First-principles data

## CoMg3In (space group P4/mmm)
r²SCAN results
unit cell volume (Z = 1): 110.8 Å³

## α-ThSi2-type LaSi2 (space group I4_1/amd)
BLYP results
unit cell volume (Z = 4): 279.6 Å³
volume per atom: 23.30 Å³

## YbFCl (space group P4/nmm)
r²SCAN results
remark: doubtful: two programs disagree under PBEsol
unit cell volume: 94.49 Å³
number of formula units Z: 2

## Li4NbO4 (space group I4/m)
PBE results
unit cell volume: 199.1 Å³
number of formula units Z: 2
volume per atom: 11.06 Å³

## SbB3N4 (space group Imm2)
PBE+D3(BJ) results
unit cell volume (16 atoms): 208.7 Å³

## Zr2CO (space group Fd-3m)
r²SCAN results
unit cell volume (Z = 16): 810.2 Å³

## ordered AlP0.25As0.5Sb0.25 (space group I-42m)
PET-OMAD-S (machine-learned potential) results
unit cell volume (16 atoms): 377.6 Å³

## SnSiO4 (space group Cmmm)
PBEsol results
unit cell volume: 119.2 Å³
number of formula units Z: 2

## Zr2Ni2GaSb (space group P-4m2)
PBE results
unit cell volume: 110.0 Å³
number of atoms in the cell: 6
volume per atom: 18.34 Å³

## TlNiTi2S6 (space group P-31m)
r²SCAN results
unit cell volume: 238.5 Å³
number of formula units Z: 1
volume per atom: 23.85 Å³

## MgV5O12 (space group P1)
r2SCAN+U results
unit cell volume: 190.4 Å³
number of atoms in the cell: 18

## InNiBi (space group F-43m)
PET-OMAD-S (machine-learned potential) results
unit cell volume (12 atoms): 255.1 Å³
volume per atom: 21.26 Å³

## CaGe2F6 (space group C2/c)
PBE results
unit cell volume (36 atoms): 836.6 Å³

## Nb2W8Mo (space group C2/m)
PET-MAD-S 1.6 (machine-learned potential) results
unit cell volume (22 atoms): 358.3 Å³

## Pb3FeAs8O24 (space group C2/m)
r2SCAN+U+rVV10 results
unit cell volume: 867.6 Å³
number of formula units Z: 2

## K3Zn6N5 (space group P6_3/mmc)
r2SCAN+rVV10 results
unit cell volume: 650.4 Å³
number of formula units Z: 2